{"formula": "trigonal AsCdMg2P", "sg": "P3m1", "xc": "SevenNet-l3i5 (machine-learned potential)", "unit cell volume [Å³]": 106.3, "number of formula units Z": 1}
{"formula": "silicon-III", "xc": "Tersoff (force field)", "conventional cell volume [Å³]": 293.3, "number of atoms in the cell": 16}
{"formula": "spessartine (Al2Mn3O12Si3)", "xc": "r²SCAN+U", "volume of the conventional unit cell (Z = 8) [Å³]": 1570, "volume per atom [Å³]": 9.810}
{"formula": "hexagonal WS2 (tungsten disulphide)", "sg": "P6_3/mmc", "xc": "LDA", "unit-cell volume (Z = 2) [Å³]": 102.5, "volume per atom [Å³]": 17.08}
{"formula": "Th2CF2", "sg": "P-3m1", "xc": "r²SCAN+rVV10", "cell volume V [Å³]": 84.60, "number of atoms in the cell": 5}
{"formula": "triclinic Al2Li4Nb4O25Ti5", "sg": "P1", "xc": "HSEsol", "unit cell volume (Z = 1) [Å³]": 451.2, "volume per atom [Å³]": 11.28}
{"formula": "tetragonal barium tungstate", "xc": "MACE-MPA-0 (machine-learned potential)", "cell volume [Å³]": 423.4, "number of formula units Z": 4}
{"formula": "MgBe10C4N2", "sg": "P-4m2", "xc": "r²SCAN", "volume of the conventional unit cell (Z = 1) [Å³]": 123.9}